formula; symmetry; system; functional; remark; result
AlYGaSn; Pmmm; -; PBEsol; without LO-TO splitting; highest Γ-point phonon frequency 247 cm⁻¹
La₃Ir₈In; R3m, rhombohedral; 193Ir Mössbauer resonance; r²SCAN; -; average isomer shift relative to Ir metal 0.87 mm/s
ordered Cd₀.₅Zn₀.₅O; P4̄m2, tetragonal; -; r2SCAN+SOC; The undoped crystal's own electrons and holes change the coefficient by 10 μV/K or more up to 10¹⁹ per cm³ at 600 K and up to 10²⁰ at 900 K, and the second set's often at heavier doping and lower temperature too. Those values, of which some even have their sign reversed, hang on the gap, and on giving electrons and holes the same relaxation time. r2SCAN usually makes a gap too narrow. HSE06 gives these bands a gap of 1.44 eV; "undoped Seebeck coefficient α at 300 K (scattering rate ∝ DOS) -547 uV/K; undoped Seebeck coefficient α at 600 K (scattering rate ∝ DOS) -244 uV/K; undoped Seebeck coefficient α at 900 K (scattering rate ∝ DOS) -153 uV/K"
Tl₇SbH₁₂; Pm, monoclinic; -; r²SCAN; -; "principal component of the electric field gradient at the antimony site 4.65 ×10²¹ V/m²; Sb-site field-gradient asymmetry parameter 0.44; abs(CQ) for Sb 61.0 MHz; position of the highest-frequency peak in the antimony NQR spectrum 17.7 MHz"
amorphous Ta₂O₅; -; Cr replacing Ta, site-averaged; r²SCAN; "the same calculation in HSE06 failed its lab check; a learned potential made the glass"; "trap level Et − Ev (+1/0) 1.20 eV; trap level Et − Ev (0/-1) 1.53 eV; trap level Et − Ev (-1/-2) 1.90 eV; trap level Et − Ev (-2/-3) 3.45 eV; trap level Et − Ev (0/-2) 1.71 eV"
Cs3Er2YS6; C2/m; -; r2SCAN+rVV10 shifted to the HSE06 gap; 4f levels left out; "threshold energy for direct absorption of 1 per micrometer 3.65 eV; calculated excess of the optical onset over the energy gap 0.63 eV; threshold energy for direct absorption of 10 per micrometer 3.81 eV; direct absorption coefficient at 589 nm 0.00 per μm; ideal PCE at 0.5 μm absorber thickness (direct transitions only) 0.6 %"
Mg2RuCu; P4/mmm; -; r²SCAN; -; E_f -0.01 eV/atom
La₄GaAsSe₂; P2/m, monoclinic; -; r2SCAN+rVV10; -; "average La Bader charge 1.56 e; average Ga Bader charge -1.67 e; average As Bader charge -1.75 e; average Se Bader charge -1.41 e"
ordered CuInSe₀.₅S₁.₅; C2, monoclinic; N replacing S, Wyckoff position 2b at (0, 0.21, 0.5), most favourable chemical potential limit for the defect; r2SCAN with HSE06 band edges; -; "E_f(q = 0, EF = E_VBM) 3.03 eV; E_f(q = -1, EF = E_VBM) 3.21 eV"
Rb₂Ag₂HfSe₄; C222, orthorhombic; -; r2SCAN+rVV10; -; effective mass of electrons 0.36 m₀
NiPd₃Zn; C2/c, monoclinic; -; r²SCAN; -; DOS at EF 0.74 per eV per atom
CuAl; Pmma, orthorhombic; -; r²SCAN; -; "frequency-pressure slope of the highest phonon mode 5.5 cm-1/GPa; Gruneisen parameter of the highest phonon mode 2.21; lowest mode Grüneisen parameter γi, excluding modes below 50 cm-1 1.57; bulk modulus 132 GPa"
CaIn₅; Cmmm, orthorhombic; -; r²SCAN; -; DOS at EF 0.40 per eV per atom
Au2N2C2SO; Pm; +1% biaxial strain in the (001) plane; PET-OMat-S+D3(BJ) (machine-learned potential); without LO-TO splitting; highest Γ-point phonon frequency 2231 cm⁻¹
Li₃TlTiS₄; P4̄3m, cubic; Co replacing Li, growth conditions giving the lowest defect formation energy; r2SCAN+rVV10 with HSE06 band edges; further charges may be stable; midgap formation energy 0.36 eV
BaMg₄Si₃; P4/mmm, tetragonal; -; r²SCAN; -; "shear modulus G 48 GPa; Young modulus 112 GPa"
ordered Na₀.₅Cs₀.₅LaTe₂; P2/m, monoclinic; constrained to the NaLa₂TlTe₄ lattice; HSE06; -; lowest q = 0 optical phonon frequency ν_opt (minus sign if imaginary) 36.50 cm⁻¹
AlBiO₃; C2/m, monoclinic; +2% (001) biaxial strain, out-of-plane dimension fixed; HSE06; -; "onset of the high-absorption region (α ≥ 10/μm) 4.500 eV; reflectivity R(λ = 589 nm) 14.21 %; optical constant n at 589 nm 2.210; extinction coefficient k at 589 nm 0.000; optical constant n at 193 nm 2.591; extinction coefficient k at 193 nm 1.444"
RbZn₂(BO₃)Cl₂; R32, rhombohedral; H at an interstitial site; HSE06; -; "trap level Et − Ev (+1/-1) 3.85 eV; trap depth Ec − Et (+1/-1) 1.75 eV"
NaIn₂GaBr₄; P2/m, monoclinic; constrained to the NaIn₂GaI₄ lattice; r²SCAN; -; "lowest q = 0 optical phonon frequency ν_opt (minus sign if imaginary) -55.93 cm⁻¹; average high-frequency dielectric constant 4.145; mean long-wavelength refractive index 2.036"
CaMg4In2; P42/mnm; -; r²SCAN; -; "CIELAB lightness 87; a* coordinate in CIELAB color space -2; CIELAB b* (+ yellow, − blue) 0.00; CIELAB chroma 2"
Ga₃Pt₂; P3̄m1, trigonal; -; PET-MAD-S 1.6 (machine-learned potential); -; lowest q = 0 optical phonon frequency ν_opt (minus sign if imaginary) 72.78 cm⁻¹
Sr6NiAu2; R-3; -; r²SCAN; -; "modulus of the Ni atomic spin moment with SO coupling 0.18 Bohr magnetons; total ms (with SOC) 0.10 μB per formula unit"
Tl₃Ce₂BiS₆; C2/m, monoclinic; -; r2SCAN+rVV10; -; largest local spin moment inside an integration sphere 1.00 Bohr magnetons
Y4MgRu2Cu; R-3m; -; r²SCAN; -; "average Bader volume of Y 16.4 Å3; average Bader volume of Mg 9.6 Å3; average Bader volume of Ru 36.0 Å3; average Bader volume of Cu 22.1 Å3"
TiAl(101) on PtCoO2(01−12) (delafossite structure); -; -; r2SCAN+rVV10; this method failed its lab check; "W_sep 3.83 J/m^2; adhesion work (no more than twice the surface energy of the metal) 3.83 J/m^2; Young's contact angle 29 °"
LaGaF₆; Fm3̄m, cubic; p-type carriers; HSE06+SOC; The holes are so heavy that they may hop rather than move in bands, which the calculation assumes; "peak relaxation-time-normalized power factor at 300 K 19 ×10¹⁰ W/(m K² s); peak relaxation-time-normalized power factor at 600 K 22 ×10¹⁰ W/(m K² s); peak relaxation-time-normalized power factor at 900 K 24 ×10¹⁰ W/(m K² s)"
Mg₂SiSe₄; Pnma, orthorhombic; Se-on-Si antisite; r2SCAN with HSE06 band edges; -; PL FWHM (300 K, hole capture, initial charge -1) 0.51 eV
RbBa₂SbO₅; Immm, orthorhombic; -; r2SCAN+SOC; -; "energy separation of the spin-split valence bands 0.00 meV; VB spin-splitting coefficient α 0.00 eV Å; conduction-band spin splitting 0.00 meV; spin-splitting coefficient αCB 0.00 eV Å"
LiAlP₂S₆; C2/c, monoclinic; -; r2SCAN+rVV10; -; "layer thickness d (between outermost atomic centres) 2.98 Å; layer strain upon isolation from the bulk 0.0 %; bulk interlayer spacing 5.87 Å; nearest atom-pair distance across the interlayer gap 3.64 Å"
La₄As₃; I4̄3d, cubic; -; r2SCAN+rVV10; -; "per-atom electron population of the occupied La(5d) states 2.1; per-atom electron population of the occupied La(4f) states 0.2; occupied La 4f band center relative to the Fermi level -1.90 eV; per-atom electron population of the occupied As(4s) states 1.5; occupied As 4s band center relative to the Fermi level -10.61 eV; per-atom electron population of the occupied As(4p) states 3.7"
In₀.₄₃₇₅Al₀.₅Ga₀.₀₆₂₅P/gallium arsenide heterostructure (substrate: GaAs(110)); -; -; HSE06+SOC; -; "VBO (first layer − the second layer) -0.764 eV; calculated bandgap of the first layer 2.187 eV; calculated bandgap of the second layer 1.304 eV"